{"formula": "Nb₄ZnC₂Sb", "sg": "P-6m2, no. 187", "xc": "r2SCAN meta-GGA", "distance to the convex hull [meV atom⁻¹]": 107, "atomization energy per atom [eV atom⁻¹]": 6.05, "DOS(E_F) [per eV per atom]": 0.42, "Sommerfeld parameter γ from the bare DOS at E_F [mJ/(mol K²)]": 7.84, "density ρ [g/cm^3]": 7.96, "SOC-corrected formation energy [eV atom⁻¹]": -0.424}
{"formula": "WMn₂AlB₄", "sg": "Pmmm, no. 47", "xc": "PBEsol+DMFT", "electronic specific heat coefficient [mJ/(mol K²)]": 56.304}
{"formula": "MgZn3Al12", "sg": "P4/mmm", "xc": "r2SCAN meta-GGA", "distance to the convex hull [meV atom⁻¹]": 71, "atomization energy per atom [eV atom⁻¹]": 3.04, "DOS(E_F) [per eV per atom]": 0.38, "Sommerfeld parameter γ from the bare DOS at E_F [mJ/(mol K²)]": 14.4, "density ρ [g/cm^3]": 3.51}
{"formula": "Ru₂Si", "sg": "Fm-3m, no. 225", "xc": "PBEsol+DMFT", "electronic specific heat coefficient [mJ/(mol K²)]": 9.765}
{"formula": "amorphous Si50B22Mg18Al10 oxide", "xc": "r2SCAN+rVV10", "remark": "a learned potential made the glass", "vibrational entropy (300 K) [k_B per atom]": 1.72, "ZPE [meV atom⁻¹]": 104}
{"formula": "SmS2", "sg": "C2/m", "xc": "r2SCAN, harmonic", "upper-to-lower edge frequency ratio of the lowest phonon band gap (r2SCAN, 1 if no gap)": 1.04, "ZPVE (r²SCAN) [meV atom⁻¹]": 36.7, "harmonic vibrational entropy at 298 K from r2SCAN [J/(mol K)]": 92.7}
{"formula": "ordered RuGa₀.₅Al₀.₅", "sg": "Fm-3m, no. 225", "xc": "PET-OMAD-S (machine-learned potential)", "lowest zone-centre optic mode frequency (negative when imaginary) [1/cm]": 159.4, "mean linear expansion coefficient α at 300 K [ppm/K]": 9.513, "Grüneisen constant γ at 300 K": 2.058, "heat capacity at 300 K under constant pressure [J/(mol K)]": 46.58, "entropy at 298.15 K [J/(mol K)]": 58.24}
{"formula": "Rb₄AgNp₃O₁₂", "sg": "Im-3m, no. 229", "xc": "r2SCAN+U", "distance to the convex hull [meV atom⁻¹]": 17, "DOS(E_F) [per eV per atom]": 0.16, "Sommerfeld parameter γ from the bare DOS at E_F [mJ/(mol K²)]": 7.6, "density ρ [g/cm^3]": 7.03, "DOS at E_F with SOC [per eV per atom]": 0.19}
{"formula": "Sr5Mg8Hg4PbAs12", "sg": "C2/m", "case": "element: Pb", "xc": "a learned potential, harmonic, at constant volume, without any electrons' part, on a structure that the potential relaxed and DFT didn't", "harmonic heat capacity at 298 K by a learned potential [J/(mol K)]": 708}
{"formula": "Mn₂NiSi", "sg": "I-4m2, no. 119", "xc": "r2SCAN meta-GGA", "distance to the convex hull [meV atom⁻¹]": 117, "atomization energy per atom [eV atom⁻¹]": 4.25, "DOS(E_F) [per eV per atom]": 0.47, "Sommerfeld parameter γ from the bare DOS at E_F [mJ/(mol K²)]": 4.48, "density ρ [g/cm^3]": 6.77}
{"formula": "Ba₂SnS₄", "sg": "P2₁/c, no. 14", "xc": "r2SCAN+rVV10", "phonon entropy at 50 K [J/(mol K)]": 42.0, "phonon entropy at 100 K [J/(mol K)]": 104.3, "phonon entropy at 200 K [J/(mol K)]": 197.4, "phonon entropy at 298 K [J/(mol K)]": 260.4, "phonon entropy at 600 K [J/(mol K)]": 378.0, "phonon entropy at 1000 K [J/(mol K)]": 466.2}
{"formula": "ordered Ba₀.₅Sr₀.₅MgSi", "sg": "P4mm, no. 99", "xc": "r2SCAN meta-GGA", "molar heat capacity at constant volume at 50 K [J/(mol K)]": 21.0, "molar heat capacity at constant volume at 100 K [J/(mol K)]": 45.6, "molar heat capacity at constant volume at 200 K [J/(mol K)]": 64.8, "molar heat capacity at constant volume at 298 K [J/(mol K)]": 69.9, "molar heat capacity at constant volume at 600 K [J/(mol K)]": 73.5, "molar heat capacity at constant volume at 1000 K [J/(mol K)]": 74.4}
{"formula": "LiPdBi", "sg": "I4mm, no. 107", "xc": "r2SCAN, harmonic", "upper-to-lower edge frequency ratio of the lowest phonon band gap (r2SCAN, 1 if no gap)": 2.22, "ZPVE (r²SCAN) [meV atom⁻¹]": 27.2, "harmonic vibrational entropy at 298 K from r2SCAN [J/(mol K)]": 125.7}
{"formula": "Ba₂Pd₆GaGe", "sg": "C2/m, no. 12", "xc": "r2SCAN meta-GGA", "distance to the convex hull [meV atom⁻¹]": 33, "atomization energy per atom [eV atom⁻¹]": 4.20, "DOS(E_F) [per eV per atom]": 0.36, "Sommerfeld parameter γ from the bare DOS at E_F [mJ/(mol K²)]": 8.6, "density ρ [g/cm^3]": 8.03}
{"formula": "Ni₂Bi₃Te", "sg": "C2/m, no. 12", "xc": "r2SCAN meta-GGA", "distance to the convex hull [meV atom⁻¹]": 79, "atomization energy per atom [eV atom⁻¹]": 3.07, "DOS(E_F) [per eV per atom]": 0.38, "Sommerfeld parameter γ from the bare DOS at E_F [mJ/(mol K²)]": 5.34, "density ρ [g/cm^3]": 10, "SOC-corrected formation energy [eV atom⁻¹]": 0.027}
{"formula": "Sc₅Ni₆Al", "sg": "Immm, no. 71", "xc": "r2SCAN meta-GGA", "distance to the convex hull [meV atom⁻¹]": 45, "atomization energy per atom [eV atom⁻¹]": 4.79, "DOS(E_F) [per eV per atom]": 0.60, "Sommerfeld parameter γ from the bare DOS at E_F [mJ/(mol K²)]": 17.0, "density ρ [g/cm^3]": 5.60}
{"formula": "Pd₂CuZn₃", "sg": "P4/mmm, no. 123", "xc": "r2SCAN meta-GGA", "distance to the convex hull [meV atom⁻¹]": 15, "atomization energy per atom [eV atom⁻¹]": 3.17, "DOS(E_F) [per eV per atom]": 0.26, "Sommerfeld parameter γ from the bare DOS at E_F [mJ/(mol K²)]": 3.72, "density ρ [g/cm^3]": 9.73}
{"formula": "BaPdBiSb", "sg": "Cmcm", "xc": "r2SCAN+rVV10", "distance to the convex hull [meV atom⁻¹]": 17, "atomization energy per atom [eV atom⁻¹]": 3.84, "DOS(E_F) [per eV per atom]": 0.31, "Sommerfeld parameter γ from the bare DOS at E_F [mJ/(mol K²)]": 2.92, "density ρ [g/cm^3]": 8.17, "SOC-corrected formation energy [eV atom⁻¹]": -0.822}
{"formula": "Sr2YSnN3", "sg": "C2/m", "xc": "PET-MAD, harmonic, on a structure that the potential relaxed and DFT didn't", "ω_upper/ω_lower of the lowest phonon gap (MLIP, 1 if none)": 1.05, "MLIP zero-point energy E_ZPE [meV atom⁻¹]": 46.5, "vibrational entropy at 298 K from a machine-learning potential [J/(mol K)]": 183.4}
{"formula": "Ca₃Pt₉GeB₂", "sg": "P-3m1, no. 164", "xc": "r2SCAN meta-GGA", "distance to the convex hull [meV atom⁻¹]": 78, "atomization energy per atom [eV atom⁻¹]": 5.66, "DOS(E_F) [per eV per atom]": 0.26, "Sommerfeld parameter γ from the bare DOS at E_F [mJ/(mol K²)]": 9.3, "density ρ [g/cm^3]": 12.78, "SOC-corrected formation energy [eV atom⁻¹]": -0.703}
{"formula": "Sr₂RhZn", "sg": "R3m, no. 160", "xc": "PBEsol+DMFT", "electronic specific heat coefficient [mJ/(mol K²)]": 7.696}
{"formula": "ScPtGaSi", "sg": "Cmc2₁, no. 36", "xc": "r2SCAN meta-GGA", "distance to the convex hull [meV atom⁻¹]": 56, "atomization energy per atom [eV atom⁻¹]": 5.22, "DOS(E_F) [per eV per atom]": 0.26, "Sommerfeld parameter γ from the bare DOS at E_F [mJ/(mol K²)]": 2.48, "density ρ [g/cm^3]": 8.68, "SOC-corrected formation energy [eV atom⁻¹]": -0.910}
{"formula": "Pd4Ni", "sg": "I4/mmm", "xc": "PBEsol+DMFT", "electronic specific heat coefficient [mJ/(mol K²)]": 43.180}
{"formula": "Pd₇Cu", "sg": "Fm-3m, no. 225", "xc": "PBEsol+DMFT", "electronic specific heat coefficient [mJ/(mol K²)]": 45.488}
{"formula": "PdHg", "sg": "P63/mmc", "xc": "r2SCAN, quasi-harmonic to first order, at constant pressure, with the electrons' part, if any", "heat capacity at constant pressure at 300 K (r2SCAN) [J/(mol K)]": 51.8}
{"formula": "HfVB4", "sg": "Pmma", "case": "2 + 2 superlattice", "xc": "PBEsol+DMFT", "electronic specific heat coefficient [mJ/(mol K²)]": 7.866}
{"formula": "Ag3TcBr2F6", "sg": "C2/m", "xc": "r2SCAN meta-GGA", "distance to the convex hull [meV atom⁻¹]": 0.0, "atomization energy per atom [eV atom⁻¹]": 3.45, "DOS(E_F) [per eV per atom]": 0.48, "Sommerfeld parameter γ from the bare DOS at E_F [mJ/(mol K²)]": 13.4, "density ρ [g/cm^3]": 5.37}
{"formula": "Mn₃WO₆", "sg": "R3, no. 146", "xc": "r2SCAN+U", "phonon entropy at 50 K [J/(mol K)]": 14, "phonon entropy at 100 K [J/(mol K)]": 54, "phonon entropy at 200 K [J/(mol K)]": 141, "phonon entropy at 298 K [J/(mol K)]": 213, "phonon entropy at 600 K [J/(mol K)]": 365, "phonon entropy at 1000 K [J/(mol K)]": 488}
{"formula": "CeNi2As2", "sg": "P4/nmm", "xc": "r2SCAN meta-GGA", "atomization energy per atom [eV atom⁻¹]": 4.71, "DOS(E_F) [per eV per atom]": 0.63, "Sommerfeld parameter γ from the bare DOS at E_F [mJ/(mol K²)]": 7.40, "density ρ [g/cm^3]": 8.17}
{"formula": "Zr₃Ru₂Fe", "sg": "P4/mmm, no. 123", "case": "at 12 GPa", "xc": "PBEsol+DMFT", "electronic specific heat coefficient [mJ/(mol K²)]": 8.346}
{"formula": "Mg₂Pd₃Ag₃", "sg": "Pmmm, no. 47", "xc": "r2SCAN meta-GGA", "distance to the convex hull [meV atom⁻¹]": 13, "atomization energy per atom [eV atom⁻¹]": 3.44, "DOS(E_F) [per eV per atom]": 0.19, "Sommerfeld parameter γ from the bare DOS at E_F [mJ/(mol K²)]": 3.52, "density ρ [g/cm^3]": 8.91}
{"formula": "MnZn11Ga", "sg": "Cm", "xc": "PBEsol+DMFT", "electronic specific heat coefficient [mJ/(mol K²)]": 38.55}